Calculated properties

BaO3Sn2 (space group Pnna) by r2SCAN meta-GGA => b-axis hole mass mh,b 0.35 m₀, a-axis hole effective mass 0.65 m₀, hole eff. mass (c direction) 1.7 m₀
CsTlPdCl4 (space group Pmmm) by r2SCAN+rVV10 => b-axis hole mass mh,b 1.6 m₀, hole eff. mass (c direction) 4.2 m₀, a-axis hole effective mass 4.3 m₀
BrF4NO2 (space group Pnma) by r2SCAN+rVV10 => hole eff. mass (c direction) 6.0 m₀, b-axis hole mass mh,b 9.5 m₀, a-axis hole effective mass 14 m₀
FeVO4 (space group Cmcm) by r2SCAN+U => a-axis hole effective mass 1.5 m₀, hole eff. mass (c direction) 2.6 m₀, b-axis hole mass mh,b 2.8 m₀